Simulation summary

At the GGA-PBEsol level, RbKP6 (P4/nbm) (remark: doubtful) shows an electron effective mass of 0.66 m_e.